First-principles data

When Al$_4$Ag$_3$ [C2/m] is calculated with r2SCAN (remark: metallic, and in good metals electrons carry most of the heat), the K/G is 2.89, the v$_l$ is 4.83 km/s, the transverse speed of sound is 2.35 km/s, the mean acoustic wave velocity is 2.64 km/s, the Debye temperature is 310 K and the minimum phonon thermal conductivity is 0.82 W/(m K).
When PbGe$_3$C$_2$ [P3m1] (-2.25% equibiaxial strain in (11-20)) is calculated with r2SCAN, the average DOS within approximately ±0.2 eV of the Fermi level is 0.106 states/eV per atom, the strain-induced change in total energy is 12.28 meV atom⁻¹ and the average in-plane stress (σ$_{xx}$ + σ$_{yy}$)/2 (tensile > 0) is -4.839 GPa.
We ran r2SCAN on WPtSrO$_6$ [P312] (temp. 300 K) and found that its median free path ℓ of the phonons that carry heat is 23 nm, its median speed of heat-carrying phonons is 2.2 km/s and its median lifetime of the phonons responsible for heat conduction is 9.2 ps.
When $\mathrm{H_{i}}$–$\mathrm{H_{i}}$ in zinc-blende ZnS [F-43m] is calculated with HSE06, the charge-state transition level (+2/0) referenced to the VBM is 0.68 eV and the charge-state transition level (+2/0) under the CBM is 2.69 eV.
We ran r2SCAN on Sc$_2$Y$_2$As$_3$S [Cmmm] and found that its average DOS within approximately ±0.4 eV of the Fermi level is 0.262 states/eV per atom, its maximum zone-centre phonon frequency ω$_{max}$ of the modelled cell is 307.4 cm⁻¹ and its ΔH$_{mix}$ relative to Sc$_4$As$_3$S (Cmmm) and Y$_4$As$_3$S (Cmmm) is 53.91 meV atom⁻¹.
When Re$_2$SrBa$_3$O$_9$ [P6$_3$/m] is calculated with r2SCAN shifted to the HSE06 gap, the theoretical absorption edge offset above E$_g$ is 0.06 eV, the direct absorption onset at α = 10 μm⁻¹ is 1.44 eV and the ideal solar cell efficiency for a 0.5 μm thick absorber with direct absorption only is 28.7 %.
We ran r2SCAN on ZnPt$_4$Ba$_2$Sb$_3$ [P-4m2] and found that its density of states at the Fermi level is 0.44 per eV per atom.
When Ti$_{11}$Ba$_2$O$_{24}$ [P1] is calculated with HSE06, the theoretical energy gap is 4.36 eV.
When CsHgNO$_3$Cl$_2$ [P6$_3$/mmc] is calculated with r2SCAN+rVV10, the density is 4.68 g cm⁻³, the formation energy with respect to competing phases is -5 meV atom⁻¹ and the cohesion energy is 3.22 eV/atom.
When NpRb$_6$O$_6$ [R-3] is calculated with r2SCAN+U, the energy above hull (E$_{hull}$) is 0.0 meV atom⁻¹ and the density is 5.01 g cm⁻³.
When sigma-AlTa$_2$ [P4$_2$/mnm] is calculated with BLYP, the E$_f$ is -0.23 eV/atom. When it is measured, the formation enthalpy is -34.2 kJ/mol (298 K, Knudsen effusion mass spectrometry).
When C$_{14}$H$_{18}$Br$_4$GeN$_2$ [C2/m] is calculated with r2SCAN+rVV10, the theoretical lowest direct bandgap is 2.14 eV.